First-principles data

When Y4SnPSe2 in P2/m is calculated with r²SCAN+rVV10, the mean interband ε2 from 800 to 2500 nm is 6.0.

When MgCd$_{2}$ZnSb$_{4}$ in P2$_{1}$ (temperature: 600, bands: hse06, carriers: electrons, doping: 19) is calculated with r²SCAN's bands fitted to HSE06's (with spin-orbit coupling), the band gap of the bands used, in HSE06 with spin-orbit coupling is 0.64 eV.

We ran DFT-PBEsol on MgZnSn$_{2}$P$_{3}$Sb in P1 and found that its hole mass (harmonic mean over directions) is 0.131 m_e, its shear modulus (Hill average) is 27.84 GPa, its Young's modulus (Hill average) is 72.07 GPa, its highest zone-centre vibration of the computed cell is 361.8 cm⁻¹, its energy of mixing from Zn2Sn2P3Sb and Mg2Sn2P3Sb in the C2 structure is 7.672 meV/atom and its Poisson's ratio (Hill average) is 0.294.

When Ba$_{2}$Be$_{2}$UO$_{6}$ in R$\bar{3}$m is calculated with r²SCAN+U, the magnetic moment is 0.18 μB per atom.

We ran DFT-r2SCAN on La$_{3}$RuIr$_{2}$In$_{3}$ in P$\bar{6}$2m and found that its bulk modulus is 98 GPa.

We ran DFT-HSE06 on interstitial H in Sr2GeSe4 in Ama2 and found that its transition level above valence band (+1/-1) is 2.00 eV and its transition level below conduction band (+1/-1) is 0.70 eV.

We ran r²SCAN+U on Ba$_{4}$Fe$_{3}$O$_{10}$ in I4/mmm and found that its magnetic moment is 0.71 μB per atom.

When Al5PAsSb3 in Imm2 is calculated with r²SCAN+D3(BJ) (remark: doubtful), the static dielectric constant is 11.1.

We ran DFT-r2SCAN on MgCd4ZnTe6 in P3m1 and found that its calculated smallest direct gap is 1.345 eV.

We ran DFT-r2SCAN on Hf$_{3}$Ti$_{2}$In$_{3}$ in P6$_{3}$/mcm and found that its volume is 20.7 Å³ per atom.

We ran DFT-r2SCAN on Sc$_{2}$AgSn in Fm$\bar{3}$m and found that its formation energy is -0.51 eV per atom.

When Ni$_{3}$Pt$_{3}$Al$_{2}$ in Pmmm is calculated with DFT-r2SCAN, the width of hyperbolic range is 0.00 eV and the mean interband ε2 from 800 to 2500 nm is 38.

We ran r²SCAN+rVV10 on Ba$_{6}$BiSb$_{2}$P in P2$_{1}$/c and found that its elastic constant (C11) is 37.3 GPa, its elastic constant (C12) is 23.6 GPa, its elastic constant (C13) is 17.2 GPa, its elastic constant (C22) is 55.4 GPa, its elastic constant (C23) is 17.8 GPa and its elastic constant (C33) is 28.8 GPa.

When CoPdP in P4/nmm is calculated with DFT-r2SCAN, the superconducting temperature at other mu star (0.10) is 0.00 K and the superconducting temperature at other mu star (0.16) is 0.00 K.

We ran DFT-r2SCAN on LiCe$_{2}$Ir$_{4}$Si$_{3}$ in P$\bar{4}$m2 and found that its resistivity times mean free path along worst axis is 20.1 ×10⁻¹⁶ Ω m² and its spin polarisation of current is -43 %.

We ran DFT-r2SCAN on CsRbHCl in R3m and found that its mean electronic relative permittivity is 2.482, its long-wavelength refractive index (mean over directions) is 1.576 and its birefringence (extraordinary less ordinary index) is 0.004.